DFT-r2SCAN predicts that Ta3Rh2Pt3 in Immm has a unit cell volume (16 atoms) of 249.6 Å³. DFT-r2SCAN gives bismuth scandate in #54 a unit cell volume of 302.5 Å³, a number of atoms in the cell of 20 and a volume per atom of 15.12 Å³. PBE+U gives Na4Li2NiO4 in P21/m a unit cell volume (22 atoms) of 267.1 Å³. r2SCAN+rVV10 predicts that AgRh2Te4 in C2/m has a unit cell volume of 660.2 Å³, a number of atoms in the cell of 28 and a volume per atom of 23.58 Å³. DFT-PBEsol predicts that Ca$_{2}$Sc$_{3}$Se$_{6}$ in #12 has a unit cell volume of 516.5 Å³ and a number of atoms in the cell of 22. PET-OMat-S (machine-learned potential) predicts that AgNi$_{3}$Sn$_{3}$ in #8 has a unit cell volume of 248.1 Å³ and a number of atoms in the cell of 14. DFT-PBEsol gives YScAlN$_{3}$ in #107 a unit cell volume (12 atoms) of 139.9 Å³. DFT-r2SCAN gives strontium tellurate in #60 a unit cell volume of 369.4 Å³ and a number of formula units Z of 4. DFT-r2SCAN predicts that GeV$_{5}$C$_{5}$Sn in #25 has a unit cell volume of 164.0 Å³ and a number of atoms in the cell of 12. r2SCAN+rVV10 gives Cr$_{2}$TiO$_{6}$ in #4 a unit cell volume (Z = 2) of 176.9 Å³. DFT-PBEsol predicts that Ca$_{6}$ZrS$_{8}$ in #225 has a unit cell volume of 1399 Å³, a number of atoms in the cell of 60 and a volume per atom of 23.31 Å³. DFT (LDA) predicts that ordered In$_{0.8}$Ga$_{0.2}$P$_{0.8}$As$_{0.2}$ in #119 has a unit cell volume (20 atoms) of 486.3 Å³. HSE06+D3 gives Mg$_{2}$Al$_{2}$S$_{3}$Te$_{2}$ in #164 a unit cell volume (Z = 1) of 215.4 Å³ and a volume per atom of 23.94 Å³. DFT-r2SCAN predicts that CdMg2S3 in P3m1 has a unit cell volume of 141.4 Å³ and a number of atoms in the cell of 6. MACE-MPA-0 (machine-learned potential) gives Hf$_{6}$N$_{2}$O in #162 a unit cell volume of 138.5 Å³ and a number of atoms in the cell of 9. DFT-r2SCAN gives Ir3CuAl3 in R3m a unit cell volume (hexagonal axes) of 296.1 Å³ and a number of atoms in the cell of 21. r2SCAN+D3 predicts that BaGa$_{2}$Si$_{2}$O$_{8}$ in #15 has a unit cell volume of 1520 Å³, a number of formula units Z of 8 and a volume per atom of 14.62 Å³. SevenNet-l3i5 (machine-learned potential) gives ordered PdNiSi$_{0.5}$Ge$_{1.5}$ in #6 a unit cell volume (8 atoms) of 119.2 Å³. DFT-r2SCAN gives RbCuMnS$_{3}$ in #11 a unit cell volume (12 atoms) of 256.7 Å³. r2SCAN+D3(BJ) predicts that SnTeS in #105 has a unit cell volume (6 atoms) of 185.8 Å³ and a volume per atom of 30.97 Å³. DFT-r2SCAN gives ordered Si$_{0.5}$Sn$_{0.5}$ in #115 a unit cell volume (8 atoms) of 215.9 Å³. DFT-PBEsol predicts that Ti$_{4}$Si$_{3}$C in #69 has a unit cell volume of 429.6 Å³, a number of formula units Z of 4 and a volume per atom of 13.42 Å³. DFT-r2SCAN predicts that FeB in Cmcm (remark: doubtful) has a unit cell volume (8 atoms) of 64.47 Å³. DFT-r2SCAN gives Sc$_{6}$Co$_{5}$ in #71 a unit cell volume of 365.6 Å³, a number of formula units Z of 2 and a volume per atom of 16.62 Å³. DFT-r2SCAN gives HfTi$_{2}$N in #194 a unit cell volume (Z = 2) of 117.8 Å³ and a volume per atom of 14.73 Å³. DFT-PBEsol predicts that NbRu$_{2}$Zn in #225 has a unit cell volume of 228.3 Å³, a number of atoms in the cell of 16 and a volume per atom of 14.27 Å³. r2SCAN+rVV10 gives CrB-type YCo a unit cell volume (Z = 4) of 164.9 Å³ and a volume per atom of 20.61 Å³. DFT-r2SCAN gives delafossite AuAlO$_{2}$ in #166 a unit cell volume (hexagonal axes) of 133.6 Å³ and a number of formula units Z of 3. DFT-r2SCAN gives SrZn in #63 a unit cell volume (8 atoms) of 250.5 Å³. HSE03+SOC gives Sc3HfAg4 in P4/mmm a unit cell volume (Z = 1) of 161.1 Å³. DFT-HSE06 gives copper(I) oxide in #225 a unit cell volume (Z = 4) of 134.4 Å³. PET-OMAD-S (machine-learned potential) predicts that ScNbGa$_{4}$ in #22 has a unit cell volume of 405.0 Å³ and a number of atoms in the cell of 24.